We ran r²SCAN on B on Zr's site in amorphous ZrO2 (mean over sites, Fermi level at the valence band's top, against α-rhombohedral B and ω-Zr) (remark: the same calculation in HSE06 failed its lab check; a learned potential made the glass) and found that its formation energy of the 0 charge state is 6.15 eV and its formation energy of the -1 charge state is 6.63 eV.
When an O monovacancy in O60In40 glass (avg. over sites, E_F = 0 at the VBM, O2 molecule reference) is calculated with r²SCAN (remark: the same calculation in HSE06 failed its lab check; a learned potential made the glass), the formation energy of the 0 charge state is 3.65 eV.
We ran r²SCAN on interstitial Li in N57.14Si42.86 glass (averaged over sites, E_F = E_VBM, μ_Li from bcc Li) (remark: the same calculation in HSE06 failed its lab check in oxides; a learned potential made the glass) and found that its formation energy of the +1 charge state is -2.57 eV and its formation energy of the 0 charge state is -0.37 eV.
We ran HSE06 on F on O's site in amorphous TeO2 (mean over sites, Fermi level at the valence band's top, against F2 molecules and O2 molecules) (remark: this method failed its lab check; a learned potential made the glass) and found that its formation energy of the +1 charge state is -3.02 eV and its formation energy of the 0 charge state is -0.06 eV.
When an O monovacancy in Si40N40O20 glass (avg. over sites, E_F = 0 at the VBM, O2 molecule reference) is calculated with r²SCAN (remark: the same calculation in HSE06 failed its lab check in oxides; a learned potential made the glass), the formation energy of the 0 charge state is 5.33 eV.